DFT results

According to r2SCAN+rVV10 shifted to the HSE06 gap, Rb4Sb2S5 (space group Cm) has a refractive index at 589 nm (at 8° from a) of 2.05, a refractive index at 589 nm (nearly perpendicular to the ab plane) of 2.16 and a refractive index at 589 nm (along b) of 2.20.
According to r2SCAN+rVV10 shifted to the HSE06 gap, CsKPb2As2 (space group P3m1) has a refractive index at 589 nm (across c) of 4.09 and a refractive index at 589 nm (along c) of 3.02.
According to r2SCAN+rVV10 shifted to the HSE06 gap, Cs3PrNd2Te6 (space group C2/m) has a refractive index at 589 nm (perpendicular to the ab plane) of 2.64, a refractive index at 589 nm (along a) of 2.90 and a refractive index at 589 nm (along b) of 2.90.
According to r2SCAN shifted to the HSE06 gap, Rb2CrTe3O12 (space group R-3m) has a refractive index at 589 nm (across c) of 1.96 and a refractive index at 589 nm (along c) of 2.14.
At the r2SCAN shifted to the HSE06 gap level, PrTa3O9 (space group P21/m) shows a refractive index at 589 nm (at 16° from c) of 2.11, a refractive index at 589 nm (at 19° from a) of 2.18 and a refractive index at 589 nm (along b) of 2.22.
At the r2SCAN+U shifted to the HSE06 gap level, Mn2PuO6 (space group Pnnm) shows a refractive index at 589 nm (along a) of 2.25, a refractive index at 589 nm (along b) of 3.28 and a refractive index at 589 nm (along c) of 2.87.
At the r2SCAN shifted to the HSE06 gap level, CaZr(BO3)2 (space group R-3) shows a refractive index at 589 nm (across c) of 1.82 and a refractive index at 589 nm (along c) of 1.74.
At the r2SCAN+rVV10 shifted to the HSE06 gap level, C20H16N4O16Yb2 (space group P-1) shows a refractive index at 589 nm (at 28° from b) of 1.53, a refractive index at 589 nm (at 25° from a) of 1.75 and a refractive index at 589 nm (at 32° from c) of 1.88.
According to r2SCAN+rVV10 shifted to the HSE06 gap, Rb2HgAuI6 (space group C2/m) has a refractive index at 589 nm (along b) of 2.41, a refractive index at 589 nm (at 58° from c) of 2.53 and a refractive index at 589 nm (at 29° from a) of 3.12.
According to r2SCAN+U shifted to the HSE06 gap, Dy2Mo2O7 (space group I41/a) has a refractive index at 589 nm (across c) of 2.29 and a refractive index at 589 nm (along c) of 2.32.
At the r2SCAN shifted to the HSE06 gap level, SrPd2S3 (space group P41212) shows a refractive index at 589 nm (across c) of 2.92 and a refractive index at 589 nm (along c) of 3.76.
According to r2SCAN shifted to the HSE06 gap, RbK3Cr2O8 (space group P-3m1) has a refractive index at 589 nm (across c) of 1.82 and a refractive index at 589 nm (along c) of 1.85.